ScNbTe2 in P-3m1, #164 by PBE → volume of the conventional unit cell 91.50 Å³, number of formula units Z 1
BSb in F-43m, #216 by PBE+D3(BJ) → volume of the conventional unit cell (8 atoms) 143.0 Å³
BaSrMgP2 in Cmc21, #36 by r2SCAN+rVV10 → volume of the conventional unit cell (Z = 4) 564.8 Å³, volume per atom 28.24 Å³
Kr in Fm-3m by r2SCAN+D4 → volume of the conventional unit cell 187.9 Å³, number of atoms in the cell 4
Mg3SeTe2 in Imm2 by TPSS → volume of the conventional unit cell (12 atoms) 379.5 Å³
K2Zn2O(SO4)2 in I4 by r2SCAN+rVV10 → volume of the conventional unit cell (60 atoms) 927.0 Å³, volume per atom 15.45 Å³
triclinic BiNbO4 by SevenNet-l3i5+D3(BJ) (machine-learned potential) → volume of the conventional unit cell 330.4 Å³, number of atoms in the cell 24
SrScAgTe3 in C2/m by PBEsol → volume of the conventional unit cell 690.5 Å³, number of formula units Z 4